First-principles data

Formula & Symmetry & Method & Result \\
\hline
Al$_{2}$Ge$_{2}$O$_{7}$ & P2$_{1}$/c, no. 14 & r2SCAN & elastic constant (C44) 70.7 GPa; elastic constant (C55) 77.6 GPa; elastic constant (C66) 66.3 GPa; elastic constant (C15) 35.3 GPa; elastic constant (C25) 16.3 GPa; elastic constant (C35) 10.9 GPa \\
NdPd2As2 & I4/mmm & r2SCAN & elastic constant (C11) 169 GPa; elastic constant (C12) 69.3 GPa; elastic constant (C13) 102 GPa; elastic constant (C33) 160 GPa; elastic constant (C44) 47.9 GPa; elastic constant (C66) 29.9 GPa \\
La$_{2}$Cu$_{2}$O$_{2}$SeS & P4mm, no. 99 & r2SCAN & elastic constant (C11) 176 GPa; elastic constant (C12) 47.5 GPa; elastic constant (C13) 58.9 GPa; elastic constant (C33) 108 GPa; elastic constant (C44) 32.5 GPa; elastic constant (C66) 44.1 GPa \\
TaAsO4 & P-1 & r2SCAN & elastic constant (C44) 33.2 GPa; elastic constant (C55) 41.7 GPa; elastic constant (C66) 60.7 GPa; elastic constant (C14) 6.6 GPa; elastic constant (C15) 8.3 GPa; elastic constant (C16) 6.1 GPa \\
Sr$_{2}$RhZn$_{3}$ & Pmm2, no. 25 & r2SCAN & elastic constant (C44) 21.0 GPa; elastic constant (C55) 22.1 GPa; elastic constant (C66) 23.2 GPa \\
InGeTaS$_{5}$ & P$\bar{1}$, no. 2 & r2SCAN & elastic constant (C45) 0.3 GPa; elastic constant (C46) -5.8 GPa; elastic constant (C56) -1.2 GPa \\
TeSe2 & C2 & r2SCAN+rVV10 & elastic constant (C44) 28.9 GPa; elastic constant (C55) 25.3 GPa; elastic constant (C66) 10.8 GPa; elastic constant (C15) 6.5 GPa; elastic constant (C25) -8.5 GPa; elastic constant (C35) 2.6 GPa \\
La$_{2}$OS$_{2}$ & Pnma, no. 62 & r2SCAN & elastic constant (C11) 74.4 GPa; elastic constant (C12) 43.3 GPa; elastic constant (C13) 34.9 GPa; elastic constant (C22) 140 GPa; elastic constant (C23) 49.0 GPa; elastic constant (C33) 136 GPa \\